Computed values

According to r2SCAN + spin-orbit coupling, n-type conduction in rhombohedral SnS$_{2}$ (stannic sulfide) in R-3m has a Seebeck coefficient (1e+18 cm⁻³ doping, 900 K) of -691 μV/K, a Seebeck coefficient (1e+19 cm⁻³ doping, 900 K) of -492 μV/K, a Seebeck coefficient (1e+20 cm⁻³ doping, 900 K) of -297 μV/K and a Seebeck coefficient (1e+21 cm⁻³ doping, 900 K) of -120 μV/K.
At the r2SCAN + spin-orbit coupling level, electrons in MgHgSeS in R3m (remark: The undoped crystal's own electrons and holes change the coefficient by 10 μV/K or more up to 10¹⁸ per cm³ at 900 K, and the second set's often at heavier doping and lower temperature too. Those values hang on the gap, and on giving electrons and holes the same relaxation time. r2SCAN usually makes a gap too narrow. HSE06 gives these bands a gap of 1.12 eV) shows a Seebeck coefficient (1e+18 cm⁻³ doping, 900 K) of -343 μV/K, a Seebeck coefficient (1e+19 cm⁻³ doping, 900 K) of -186 μV/K and a Seebeck coefficient (1e+20 cm⁻³ doping, 900 K) of -68 μV/K.
At the HSE06 + spin-orbit coupling level, valence-band holes in tetragonal YBi(PO$_{4}$)$_{2}$ in I-4m2 shows a Seebeck coefficient (1e+18 cm⁻³ doping, 900 K) of 720 μV/K, a Seebeck coefficient (1e+19 cm⁻³ doping, 900 K) of 522 μV/K, a Seebeck coefficient (1e+20 cm⁻³ doping, 900 K) of 324 μV/K and a Seebeck coefficient (1e+21 cm⁻³ doping, 900 K) of 136 μV/K.
According to HSE06 + spin-orbit coupling, n-type conduction in triclinic BaSrYNbO$_{6}$ in P-1 has a Seebeck coefficient (1e+18 cm⁻³ doping, 900 K) of -761 μV/K, a Seebeck coefficient (1e+19 cm⁻³ doping, 900 K) of -563 μV/K, a Seebeck coefficient (1e+20 cm⁻³ doping, 900 K) of -366 μV/K and a Seebeck coefficient (1e+21 cm⁻³ doping, 900 K) of -177 μV/K.
At the HSE06 + spin-orbit coupling level, valence-band holes in rhombohedral Bi$_{2}$(SO$_{4}$)$_{3}$ (dibismuth trisulfate) in R-3 (remark: The holes are so heavy that they may hop rather than move in bands, which the calculation assumes) shows a Seebeck coefficient (1e+18 cm⁻³ doping, 900 K) of 838 μV/K, a Seebeck coefficient (1e+19 cm⁻³ doping, 900 K) of 640 μV/K, a Seebeck coefficient (1e+20 cm⁻³ doping, 900 K) of 441 μV/K and a Seebeck coefficient (1e+21 cm⁻³ doping, 900 K) of 241 μV/K.
At the r2SCAN + spin-orbit coupling level, valence-band holes in cubic zirconium(IV) pyrophosphate in Pa-3 (remark: The holes are so heavy that they may hop rather than move in bands, which the calculation assumes) shows a Seebeck coefficient (1e+18 cm⁻³ doping, 900 K) of 863 μV/K, a Seebeck coefficient (1e+19 cm⁻³ doping, 900 K) of 664 μV/K, a Seebeck coefficient (1e+20 cm⁻³ doping, 900 K) of 466 μV/K and a Seebeck coefficient (1e+21 cm⁻³ doping, 900 K) of 269 μV/K.
At the HSE06 + spin-orbit coupling level, n-type conduction in tetragonal barium lutetium oxide (Ba$_{2}$Lu$_{2}$O$_{5}$) in P4/mmm shows a Seebeck coefficient (1e+18 cm⁻³ doping, 900 K) of -593 μV/K, a Seebeck coefficient (1e+19 cm⁻³ doping, 900 K) of -396 μV/K, a Seebeck coefficient (1e+20 cm⁻³ doping, 900 K) of -207 μV/K and a Seebeck coefficient (1e+21 cm⁻³ doping, 900 K) of -73 μV/K.
At the r2SCAN + spin-orbit coupling level, n-type conduction in cubic intermetallic TiRuIrIn in F-43m (remark: The undoped crystal's own electrons and holes change the coefficient by 10 μV/K or more up to 10²¹ per cm³ at 300 K, up to 10²¹ at 600 K and up to 10²¹ at 900 K, and the second set's often at heavier doping and lower temperature too. Those values, of which some even have their sign reversed, hang on the overlap, and on giving electrons and holes the same relaxation time. HSE06 gives these bands a gap of 0.26 eV) shows a Seebeck coefficient (1e+18 cm⁻³ doping, 900 K) of 9 μV/K, a Seebeck coefficient (1e+19 cm⁻³ doping, 900 K) of 7 μV/K, a Seebeck coefficient (1e+20 cm⁻³ doping, 900 K) of -8 μV/K and a Seebeck coefficient (1e+21 cm⁻³ doping, 900 K) of -93 μV/K.
According to HSE06 + spin-orbit coupling, n-type conduction in monoclinic Ag$_{2}$CdSiSe$_{2}$S$_{2}$ in C2 has a Seebeck coefficient (1e+18 cm⁻³ doping, 900 K) of -426 μV/K, a Seebeck coefficient (1e+19 cm⁻³ doping, 900 K) of -235 μV/K and a Seebeck coefficient (1e+20 cm⁻³ doping, 900 K) of -86 μV/K.
According to r2SCAN + spin-orbit coupling, valence-band holes in trigonal La$_{6}$Al$_{2}$SiS$_{14}$ in P3 has a Seebeck coefficient (1e+18 cm⁻³ doping, 900 K) of 685 μV/K, a Seebeck coefficient (1e+19 cm⁻³ doping, 900 K) of 487 μV/K, a Seebeck coefficient (1e+20 cm⁻³ doping, 900 K) of 293 μV/K and a Seebeck coefficient (1e+21 cm⁻³ doping, 900 K) of 122 μV/K.
According to r2SCAN + spin-orbit coupling, n-type conduction in tetragonal Zn$_{2}$SiS$_{4}$ in I-42m has a Seebeck coefficient (1e+18 cm⁻³ doping, 900 K) of -552 μV/K, a Seebeck coefficient (1e+19 cm⁻³ doping, 900 K) of -358 μV/K, a Seebeck coefficient (1e+20 cm⁻³ doping, 900 K) of -200 μV/K and a Seebeck coefficient (1e+21 cm⁻³ doping, 900 K) of -119 μV/K.
At the r2SCAN + spin-orbit coupling level, n-type conduction in orthorhombic lithium terbium oxide (LiTbO$_{2}$) in Pnma shows a Seebeck coefficient (1e+18 cm⁻³ doping, 900 K) of -723 μV/K, a Seebeck coefficient (1e+19 cm⁻³ doping, 900 K) of -525 μV/K, a Seebeck coefficient (1e+20 cm⁻³ doping, 900 K) of -330 μV/K and a Seebeck coefficient (1e+21 cm⁻³ doping, 900 K) of -153 μV/K.
At the r2SCAN + spin-orbit coupling level, n-type conduction in trigonal potassium indium bromide (KInBr$_{3}$) in P-3 shows a Seebeck coefficient (1e+18 cm⁻³ doping, 900 K) of -622 μV/K, a Seebeck coefficient (1e+19 cm⁻³ doping, 900 K) of -424 μV/K, a Seebeck coefficient (1e+20 cm⁻³ doping, 900 K) of -229 μV/K and a Seebeck coefficient (1e+21 cm⁻³ doping, 900 K) of -44 μV/K.
According to r2SCAN + spin-orbit coupling, electrons in Y2O2(O2) in C2/m has a Seebeck coefficient (1e+18 cm⁻³ doping, 900 K) of -813 μV/K, a Seebeck coefficient (1e+19 cm⁻³ doping, 900 K) of -615 μV/K, a Seebeck coefficient (1e+20 cm⁻³ doping, 900 K) of -417 μV/K and a Seebeck coefficient (1e+21 cm⁻³ doping, 900 K) of -226 μV/K.
At the r2SCAN + spin-orbit coupling level, valence-band holes in orthorhombic Sb$_{4}$Se$_{3}$S$_{3}$ in Pmc2$_{1}$ (remark: The undoped crystal's own electrons and holes change the coefficient by 10 μV/K or more up to 10¹⁸ per cm³ at 900 K, and the second set's often at heavier doping and lower temperature too. Those values hang on the gap, and on giving electrons and holes the same relaxation time. r2SCAN usually makes a gap too narrow. HSE06 gives these bands a gap of 1.40 eV) shows a Seebeck coefficient (1e+18 cm⁻³ doping, 900 K) of 476 μV/K, a Seebeck coefficient (1e+19 cm⁻³ doping, 900 K) of 529 μV/K, a Seebeck coefficient (1e+20 cm⁻³ doping, 900 K) of 335 μV/K and a Seebeck coefficient (1e+21 cm⁻³ doping, 900 K) of 153 μV/K.
At the HSE06 + spin-orbit coupling level, electrons in LaMg2NbN4 in Pmn21 shows a Seebeck coefficient (1e+18 cm⁻³ doping, 900 K) of -598 μV/K, a Seebeck coefficient (1e+19 cm⁻³ doping, 900 K) of -401 μV/K, a Seebeck coefficient (1e+20 cm⁻³ doping, 900 K) of -217 μV/K and a Seebeck coefficient (1e+21 cm⁻³ doping, 900 K) of -112 μV/K.
According to HSE06 + spin-orbit coupling, n-type conduction in rhombohedral barium vanadium sulfide (Ba$_{3}$V$_{2}$S$_{8}$) in R-3m has a Seebeck coefficient (1e+18 cm⁻³ doping, 900 K) of -769 μV/K, a Seebeck coefficient (1e+19 cm⁻³ doping, 900 K) of -571 μV/K, a Seebeck coefficient (1e+20 cm⁻³ doping, 900 K) of -372 μV/K and a Seebeck coefficient (1e+21 cm⁻³ doping, 900 K) of -173 μV/K.
At the HSE06 + spin-orbit coupling level, valence-band holes in triclinic tantalum sulfide (Ta$_{3}$S$_{5}$) in P1 shows a Seebeck coefficient (1e+18 cm⁻³ doping, 900 K) of 29 μV/K, a Seebeck coefficient (1e+19 cm⁻³ doping, 900 K) of 33 μV/K, a Seebeck coefficient (1e+20 cm⁻³ doping, 900 K) of 65 μV/K and a Seebeck coefficient (1e+21 cm⁻³ doping, 900 K) of 72 μV/K.
At the r2SCAN + spin-orbit coupling level, holes in Mg2TaN3 in C2/c shows a Seebeck coefficient (1e+18 cm⁻³ doping, 900 K) of 612 μV/K, a Seebeck coefficient (1e+19 cm⁻³ doping, 900 K) of 415 μV/K, a Seebeck coefficient (1e+20 cm⁻³ doping, 900 K) of 228 μV/K and a Seebeck coefficient (1e+21 cm⁻³ doping, 900 K) of 115 μV/K.
At the r2SCAN + spin-orbit coupling level, valence-band holes in monoclinic SnO(SO$_{4}$) in C2/c (remark: The holes are so heavy that they may hop rather than move in bands, which the calculation assumes) shows a Seebeck coefficient (1e+18 cm⁻³ doping, 900 K) of 832 μV/K, a Seebeck coefficient (1e+19 cm⁻³ doping, 900 K) of 634 μV/K, a Seebeck coefficient (1e+20 cm⁻³ doping, 900 K) of 435 μV/K and a Seebeck coefficient (1e+21 cm⁻³ doping, 900 K) of 233 μV/K.
At the r2SCAN + spin-orbit coupling level, n-type conduction in orthorhombic zinc beryllium oxide (Zn$_{3}$BeO$_{4}$) in Pmn2$_{1}$ shows a Seebeck coefficient (1e+18 cm⁻³ doping, 900 K) of -483 μV/K, a Seebeck coefficient (1e+19 cm⁻³ doping, 900 K) of -288 μV/K and a Seebeck coefficient (1e+20 cm⁻³ doping, 900 K) of -119 μV/K.
According to r2SCAN + spin-orbit coupling, valence-band holes in hexagonal scandium zinc phosphide (ScZn$_{3}$P$_{3}$) in P6$_{3}$/mmc (remark: The undoped crystal's own electrons and holes change the coefficient by 10 μV/K or more up to 10¹⁹ per cm³ at 600 K and up to 10²⁰ at 900 K, and the second set's often at heavier doping and lower temperature too. Those values hang on the gap, and on giving electrons and holes the same relaxation time. r2SCAN usually makes a gap too narrow) has a Seebeck coefficient (1e+20 cm⁻³ doping, 900 K) of 174 μV/K and a Seebeck coefficient (1e+21 cm⁻³ doping, 900 K) of 89 μV/K.
At the HSE06 level, free holes in cesium samarium oxide (CsSmO₂) in P6₃/mmc shows a Seebeck coefficient (1e+18 cm⁻³ doping, 900 K) of 887 μV/K, a Seebeck coefficient (1e+19 cm⁻³ doping, 900 K) of 689 μV/K, a Seebeck coefficient (1e+20 cm⁻³ doping, 900 K) of 491 μV/K and a Seebeck coefficient (1e+21 cm⁻³ doping, 900 K) of 299 μV/K.
At the HSE06 + spin-orbit coupling level, electrons in Sr3BiN in Pm-3m shows a Seebeck coefficient (1e+18 cm⁻³ doping, 900 K) of -194 μV/K, a Seebeck coefficient (1e+19 cm⁻³ doping, 900 K) of -356 μV/K and a Seebeck coefficient (1e+20 cm⁻³ doping, 900 K) of -186 μV/K.
At the r2SCAN + spin-orbit coupling level, valence-band holes in orthorhombic lanthanum dititanate in Cmc2$_{1}$ shows a Seebeck coefficient (1e+18 cm⁻³ doping, 900 K) of 831 μV/K, a Seebeck coefficient (1e+19 cm⁻³ doping, 900 K) of 632 μV/K, a Seebeck coefficient (1e+20 cm⁻³ doping, 900 K) of 434 μV/K and a Seebeck coefficient (1e+21 cm⁻³ doping, 900 K) of 239 μV/K.
At the r2SCAN + spin-orbit coupling level, n-type conduction in monoclinic In$_{3}$AsSe$_{3}$ in Cm (remark: The undoped crystal's own electrons and holes change the coefficient by 10 μV/K or more up to 10¹⁸ per cm³ at 600 K and up to 10¹⁸ at 900 K, and the second set's often at heavier doping and lower temperature too. Those values hang on the gap, and on giving electrons and holes the same relaxation time. r2SCAN usually makes a gap too narrow. HSE06 gives these bands a gap of 0.91 eV) shows a Seebeck coefficient (1e+18 cm⁻³ doping, 900 K) of -207 μV/K, a Seebeck coefficient (1e+19 cm⁻³ doping, 900 K) of -176 μV/K and a Seebeck coefficient (1e+20 cm⁻³ doping, 900 K) of -69 μV/K.
At the HSE06 + spin-orbit coupling level, n-type conduction in monoclinic LiP (lithium monophosphide) in P2$_{1}$/c shows a Seebeck coefficient (1e+18 cm⁻³ doping, 900 K) of -636 μV/K, a Seebeck coefficient (1e+19 cm⁻³ doping, 900 K) of -440 μV/K, a Seebeck coefficient (1e+20 cm⁻³ doping, 900 K) of -257 μV/K and a Seebeck coefficient (1e+21 cm⁻³ doping, 900 K) of -125 μV/K.
According to HSE06 + spin-orbit coupling, holes in Ag3VO4 in C2/c has a Seebeck coefficient (1e+18 cm⁻³ doping, 900 K) of 739 μV/K, a Seebeck coefficient (1e+19 cm⁻³ doping, 900 K) of 541 μV/K, a Seebeck coefficient (1e+20 cm⁻³ doping, 900 K) of 343 μV/K and a Seebeck coefficient (1e+21 cm⁻³ doping, 900 K) of 150 μV/K.
According to r2SCAN + spin-orbit coupling, valence-band holes in G-lanthanum pyrosilicate in P2$_{1}$/c (remark: The holes are so heavy that they may hop rather than move in bands, which the calculation assumes) has a Seebeck coefficient (1e+18 cm⁻³ doping, 900 K) of 852 μV/K, a Seebeck coefficient (1e+19 cm⁻³ doping, 900 K) of 654 μV/K, a Seebeck coefficient (1e+20 cm⁻³ doping, 900 K) of 456 μV/K and a Seebeck coefficient (1e+21 cm⁻³ doping, 900 K) of 260 μV/K.
According to r2SCAN + spin-orbit coupling, valence-band holes in triclinic SrGeO$_{3}$ (strontium metagermanate) in P-1 (remark: The holes are so heavy that they may hop rather than move in bands, which the calculation assumes) has a Seebeck coefficient (1e+18 cm⁻³ doping, 900 K) of 800 μV/K, a Seebeck coefficient (1e+19 cm⁻³ doping, 900 K) of 602 μV/K, a Seebeck coefficient (1e+20 cm⁻³ doping, 900 K) of 403 μV/K and a Seebeck coefficient (1e+21 cm⁻³ doping, 900 K) of 204 μV/K.
According to HSE06 + spin-orbit coupling, valence-band holes in monoclinic Cd$_{2}$Sn$_{2}$Sb$_{3}$P in C2 has a Seebeck coefficient (1e+18 cm⁻³ doping, 900 K) of -64 μV/K, a Seebeck coefficient (1e+19 cm⁻³ doping, 900 K) of 291 μV/K, a Seebeck coefficient (1e+20 cm⁻³ doping, 900 K) of 197 μV/K and a Seebeck coefficient (1e+21 cm⁻³ doping, 900 K) of 81 μV/K.
At the r2SCAN + spin-orbit coupling level, electrons in Bi2Mg4O9 in P-3c1 shows a Seebeck coefficient (1e+18 cm⁻³ doping, 900 K) of -503 μV/K.